{"compound": "Mn-Co-Rh-Al compound Mn4CoRh7Al4", "space_group": "P-43m, #215", "method": "DFT (PBEsol)", "volume [Å³/atom]": 13.0}
{"compound": "Rb3Sc3NpS8 (rubidium scandium neptunium sulfide)", "space_group": "R-3m, #166", "method": "r²SCAN+rVV10", "E(VB) − E(VB−1) in the spin channel of the valence-band maximum [eV]": 0.22}
{"compound": "Hf-Ni-Pt compound Hf2NiPt", "space_group": "Amm2, #38", "method": "DFT (r2SCAN)", "hyperbolic window width [eV]": 0.00, "average interband ε₂ between 800 and 2500 nm": 43}
{"compound": "Te2SO7", "space_group": "Pmn21, #31", "system": "vacancy on the O sublattice (V(O)), site 2a at 0 0.06 0.91", "method": "hybrid DFT (HSE06)", "remark": "The perfect crystal gains by a distortion that a defect or a carrier set off in another calculation, so it is probably unstable at 0 K, and these numbers are for the undistorted form", "(2+/0) defect level above the top of the valence band [eV]": 1.86, "(2+/0) defect level below the bottom of the conduction band [eV]": 2.59}
{"compound": "CoNiGe2Si2", "space_group": "R-3m", "method": "MS-PBEl", "density of states within about 0.2 eV of the Fermi energy [states/eV per atom]": 0.190}
{"compound": "KBiGeO4", "space_group": "P21/m, #11", "method": "DFT (r2SCAN)", "electron effective mass for density of states calculations [m₀]": 2.3, "CB effective density of states at 300 K [cm^-3]": 8.7e+19, "splitting between the lowest and second-lowest conduction bands [eV]": 0.00, "effective mass (holes) [m₀]": 3.8, "hole DOS effective mass [m₀]": 9.0, "Nv at 300 K [cm^-3]": 6.7e+20}
{"compound": "BaAg9Zn2", "space_group": "I41/amd", "method": "DFT (r2SCAN)", "volume [Å³/atom]": 19.5}
{"compound": "Mg-Ag-Au compound MgAg6Au", "space_group": "P4/mmm, #123", "method": "DFT (r2SCAN)", "unscreened Drude ħω_p [eV]": 7.56, "lowest bare plasma energy over all polarisations [eV]": 7.16, "plasmonic quality factor −ε1/ε2 at 633 nm": 5.9, "solar-weighted absorptance of an optically thick sample [%]": 13, "light transmittance τv of a 10 nm layer [%]": 54, "hyperbolic window width [eV]": 0.00}